Simulation summary

| Crystal | Space group | System | Functional | Remark | Result | experiment |
|---|---|---|---|---|---|---|
| SrPd3Sb | Imma | - | r²SCAN | - | energy above the convex hull 54 meV per atom; cohesive energy 3.99 eV atom⁻¹; Fermi-level density of states 0.37 per eV per atom; bare Sommerfeld coefficient 4.40 mJ/(mol K²); ρ_calc 7.73 g cm⁻³; formation energy with SOC -0.660 eV atom⁻¹ | - |
| Nb3GaN | Cmcm, No. 63 | - | r²SCAN | - | energy above the convex hull 8 meV per atom; cohesive energy 6.19 eV atom⁻¹; Fermi-level density of states 0.45 per eV per atom; bare Sommerfeld coefficient 5.35 mJ/(mol K²); ρ_calc 8.29 g cm⁻³ | - |
| V3Al | P4/mmm, No. 123 | - | PBEsol+DMFT | - | γ 11.400 mJ/(mol K²) | - |
| MnFeZnAl3 | I4/mmm, No. 139 | - | PBEsol+DMFT | - | γ 38.490 mJ/(mol K²) | - |
| Mg2HgZn2Se5 | I-4m2, No. 119 | element: Hg | r²SCAN, harmonic, at constant volume | - | harmonic heat capacity at 298 K by r2SCAN 235 J/(mol K) | - |
| CrFe4Ir4 | I4/mmm, No. 139 | - | PBEsol+DMFT | - | γ 104.13 mJ/(mol K²) | - |
| FeCoIr4 | Cmc2_1, No. 36 | - | r²SCAN | - | energy above the convex hull 76 meV per atom; cohesive energy 6.32 eV atom⁻¹; Fermi-level density of states 0.85 per eV per atom; bare Sommerfeld coefficient 11.94 mJ/(mol K²); ρ_calc 18.23 g cm⁻³; formation energy with SOC -0.017 eV atom⁻¹ | - |
| Ca4CoO6 | R-3c | - | r²SCAN+U | - | Cv(50 K) 20 J/(mol K); Cv(100 K) 81 J/(mol K); Cv(200 K) 175 J/(mol K); Cv(298 K) 219 J/(mol K); Cv(600 K) 258 J/(mol K); Cv(1000 K) 268 J/(mol K) | - |
| La2Ni2O3N | Fmmm, No. 69 | - | PBEsol+DMFT | - | γ 17.816 mJ/(mol K²) | - |
| rock-salt BaSe | Fm-3m | - | PET-OMAD-S (machine-learned potential) | - | average linear thermal expansion coefficient at 300 K 15.09 ppm/K; mean Gruneisen parameter ⟨γ⟩ (300 K) 1.521; constant-pressure heat capacity at 300 K 50.02 J/(mol K); entropy at 298.15 K 93.46 J/(mol K) | standard entropy = 89.6 J/(mol K) (298 K) |
| Co2PtPd | P4/nmm | - | PBEsol+DMFT | - | γ 88.08 mJ/(mol K²) | - |
| Zr2MnPt3Si4 | P-4m2, No. 115 | - | r²SCAN | - | energy above the convex hull 32 meV per atom; cohesive energy 5.95 eV atom⁻¹; Fermi-level density of states 0.34 per eV per atom; bare Sommerfeld coefficient 8.1 mJ/(mol K²); ρ_calc 9.78 g cm⁻³; formation energy with SOC -0.911 eV atom⁻¹ | - |
| Y2CoZn2 | C2/m, No. 12 | - | r²SCAN | - | energy above the convex hull 74 meV per atom; cohesive energy 3.44 eV atom⁻¹; Fermi-level density of states 0.63 per eV per atom; bare Sommerfeld coefficient 7.40 mJ/(mol K²); ρ_calc 6.01 g cm⁻³ | - |
| pyrochlore Hg2Ni2OF6 | - | - | r²SCAN+U | - | entropy of lattice vibrations at 50 K 30 J/(mol K); entropy of lattice vibrations at 100 K 89 J/(mol K); entropy of lattice vibrations at 200 K 204 J/(mol K); entropy of lattice vibrations at 298 K 293 J/(mol K); entropy of lattice vibrations at 600 K 469 J/(mol K); entropy of lattice vibrations at 1000 K 606 J/(mol K) | - |
| BaMo2(P2O7)2 | C2/c | - | r²SCAN+U | - | entropy of lattice vibrations at 50 K 32 J/(mol K); entropy of lattice vibrations at 100 K 101 J/(mol K); entropy of lattice vibrations at 200 K 242 J/(mol K); entropy of lattice vibrations at 298 K 363 J/(mol K); entropy of lattice vibrations at 600 K 643 J/(mol K); entropy of lattice vibrations at 1000 K 884 J/(mol K) | - |
| La2Ga3Ge2 | C2/m, No. 12 | - | r²SCAN | - | energy above the convex hull 58 meV per atom; cohesive energy 4.14 eV atom⁻¹; Fermi-level density of states 0.36 per eV per atom; bare Sommerfeld coefficient 5.88 mJ/(mol K²); ρ_calc 6.53 g cm⁻³ | - |
| LaIrI | P-3m1, No. 164 | - | r²SCAN+rVV10 | - | energy above the convex hull 0.0 meV per atom; cohesive energy 5.68 eV atom⁻¹; Fermi-level density of states 0.23 per eV per atom; bare Sommerfeld coefficient 1.65 mJ/(mol K²); ρ_calc 7.98 g cm⁻³; formation energy with SOC -1.244 eV atom⁻¹ | - |
| Rh4SnAs3 | Pm, No. 6 | - | r²SCAN | - | energy above the convex hull 32 meV per atom; cohesive energy 4.74 eV atom⁻¹; Fermi-level density of states 0.42 per eV per atom; bare Sommerfeld coefficient 8.00 mJ/(mol K²); ρ_calc 9.63 g cm⁻³; formation energy with SOC -0.527 eV atom⁻¹ | - |
| GaAlO3 | R-3, No. 148 | - | PBEsol | - | entropy at 298.15 K 67.95 J/(mol K) | - |
| NiSb2Se6 | C2/m, No. 12 | - | PBEsol+DMFT | - | γ 10.548 mJ/(mol K²) | - |
| Ba3Pd4Sn2 | C2/m | - | r²SCAN | - | energy above the convex hull 46 meV per atom; cohesive energy 3.95 eV atom⁻¹; Fermi-level density of states 0.62 per eV per atom; bare Sommerfeld coefficient 13.23 mJ/(mol K²); ρ_calc 7.26 g cm⁻³; formation energy with SOC -0.720 eV atom⁻¹ | - |
| Ba3Ni2O6 | I4/mmm, No. 139 | -1.6% isotropic strain within the (100) plane | PBEsol+DMFT | - | γ 58.05 mJ/(mol K²) | - |
| BaAg2Hg2O4 | P4/nbm, No. 125 | - | r²SCAN | - | entropy of lattice vibrations at 50 K 62.1 J/(mol K); entropy of lattice vibrations at 100 K 139.5 J/(mol K); entropy of lattice vibrations at 200 K 245.7 J/(mol K); entropy of lattice vibrations at 298 K 319.5 J/(mol K); entropy of lattice vibrations at 600 K 464.4 J/(mol K); entropy of lattice vibrations at 1000 K 576.9 J/(mol K) | - |
| ScHfCuZn | P4mm, No. 99 | - | r²SCAN | - | energy above the convex hull 59 meV per atom; cohesive energy 4.17 eV atom⁻¹; Fermi-level density of states 0.84 per eV per atom; bare Sommerfeld coefficient 7.92 mJ/(mol K²); ρ_calc 8.37 g cm⁻³; formation energy with SOC -0.234 eV atom⁻¹ | - |
| RbGdS2 | R-3m, No. 166 | - | r²SCAN+rVV10 | - | Cv(50 K) 34.0 J/(mol K); Cv(100 K) 66.0 J/(mol K); Cv(200 K) 88.4 J/(mol K); Cv(298 K) 94.4 J/(mol K); Cv(600 K) 98.4 J/(mol K); Cv(1000 K) 99.2 J/(mol K) | - |
| Zr2MnZn | P4/mmm, No. 123 | - | PBEsol+DMFT | - | γ 12.260 mJ/(mol K²) | - |
| CdSnPAs | I212121 | - | PBEsol | - | frequency of the lowest Γ-point optical mode (negative values denote imaginary frequencies) 47.64 cm-1; average linear thermal expansion coefficient at 300 K 4.481 ppm/K; mean Gruneisen parameter ⟨γ⟩ (300 K) 0.547; constant-pressure heat capacity at 300 K 93.32 J/(mol K); entropy at 298.15 K 147.20 J/(mol K) | - |
| BeAl2O4 | R-3, No. 148 | - | r²SCAN, quasi-harmonic to first order, at constant pressure, with the electrons' part, if any | - | Cp(300 K) from r2SCAN 105.7 J/(mol K) | BeAl2O4 (chrysoberyl, Pnma): heat capacity = 105.38 J/(mol K) (298 K) |
| Sc3FeO | Pm-3m, No. 221 | -1% isotropic strain within the (111) plane | PBEsol+DMFT | - | γ 69.25 mJ/(mol K²) | - |
| melt-quenched amorphous cobalt-boron (69 at.% Co and 31 at.% B) | - | - | r²SCAN | a learned potential made the glass | phonon entropy at 300 K 2.72 k_B per atom; ZPVE 56.1 meV per atom | - |
| SrMgAu11 | C2/m, No. 12 | - | r²SCAN | - | energy above the convex hull 34 meV per atom; cohesive energy 3.48 eV atom⁻¹; Fermi-level density of states 0.24 per eV per atom; bare Sommerfeld coefficient 7.3 mJ/(mol K²); ρ_calc 15.1 g cm⁻³; formation energy with SOC -0.315 eV atom⁻¹ | - |
| NbCrSi | P-62m | - | PBEsol+DMFT | - | γ 4.965 mJ/(mol K²) | - |